First-principles data

1. Pd6GeBi2 [Immm]: DFT-r2SCAN resistivity–mean free path product along the worst axis 25.6 ×10⁻¹⁶ Ω m²
2. MnZr3Se6 [R-3]: DFT-r2SCAN resistivity–mean free path product along the worst axis 141 ×10⁻¹⁶ Ω m²
3. La8As3PTe4 [R-3m, rhombohedral]: r2SCAN+rVV10 resistivity–mean free path product along the worst axis 34.3 ×10⁻¹⁶ Ω m²
4. VNi4Al3 [P4/mmm]: DFT-r2SCAN resistivity–mean free path product along the worst axis 14.2 ×10⁻¹⁶ Ω m²
5. ScAgAu2Al2 [P-3m1, trigonal]: DFT-r2SCAN resistivity–mean free path product along the worst axis 12.0 ×10⁻¹⁶ Ω m²
6. BaCa3Pt [P-1, triclinic]: r2SCAN+rVV10 resistivity–mean free path product along the worst axis 45.1 ×10⁻¹⁶ Ω m²
7. NbAgGa2 [P4/mmm, tetragonal]: DFT-r2SCAN resistivity–mean free path product along the worst axis 18.6 ×10⁻¹⁶ Ω m²
8. La2FeRh3As4 [P-4m2, tetragonal]: DFT-r2SCAN resistivity–mean free path product along the worst axis 89.2 ×10⁻¹⁶ Ω m²
9. Nb2CSe2 [R-3m, rhombohedral]: r2SCAN+rVV10 resistivity–mean free path product along the worst axis 175 ×10⁻¹⁶ Ω m²
10. Fe2ZrGa [Pmma, orthorhombic]: DFT-r2SCAN resistivity–mean free path product along the worst axis 57.7 ×10⁻¹⁶ Ω m²
11. Zr5AgSb3 [P6_3/mcm, hexagonal]: DFT-r2SCAN resistivity–mean free path product along the worst axis 39.9 ×10⁻¹⁶ Ω m²
12. Ti2V3Ru [P6_3/mmc, hexagonal]: DFT-r2SCAN resistivity–mean free path product along the worst axis 33.3 ×10⁻¹⁶ Ω m²
13. MnPt2Te6 [C2/m, monoclinic]: r2SCAN+rVV10 resistivity–mean free path product along the worst axis 54.1 ×10⁻¹⁶ Ω m², current spin polarisation P 55 %
14. Sc3RuAg2 [P4/mmm, tetragonal]: DFT-r2SCAN resistivity–mean free path product along the worst axis 13.3 ×10⁻¹⁶ Ω m²
15. SrRuRhB2 [I-4m2, tetragonal]: DFT-r2SCAN resistivity–mean free path product along the worst axis 62.9 ×10⁻¹⁶ Ω m²
16. Ti5As3 [Pnma, orthorhombic]: DFT-r2SCAN resistivity–mean free path product along the worst axis 31.8 ×10⁻¹⁶ Ω m²
17. LaCu4Al2 [I4/mmm, tetragonal]: DFT-r2SCAN resistivity–mean free path product along the worst axis 15.2 ×10⁻¹⁶ Ω m²
18. Pd2ZrSe3 [P2_1/m, monoclinic]: r2SCAN+rVV10 resistivity–mean free path product along the worst axis 73.4 ×10⁻¹⁶ Ω m²
19. YAg2Zn2 [I4/mmm]: DFT-r2SCAN resistivity–mean free path product along the worst axis 11.3 ×10⁻¹⁶ Ω m²
20. Cr3Mn [P4/mmm, tetragonal]: DFT-r2SCAN resistivity–mean free path product along the worst axis 18.6 ×10⁻¹⁶ Ω m², current spin polarisation P 68 %
21. YbAu2Si2 [I4/mmm, tetragonal]: DFT-r2SCAN resistivity–mean free path product along the worst axis 15.5 ×10⁻¹⁶ Ω m²
22. Ba5ScSe6 [C2/m, monoclinic]: r2SCAN+rVV10 resistivity–mean free path product along the worst axis 66.3 ×10⁻¹⁶ Ω m²
23. Ce2Ni5B4 [C2/m, monoclinic]: DFT-r2SCAN resistivity–mean free path product along the worst axis 33.2 ×10⁻¹⁶ Ω m²
24. Mg8In2Sb [C2/m]: DFT-r2SCAN resistivity–mean free path product along the worst axis 13.9 ×10⁻¹⁶ Ω m²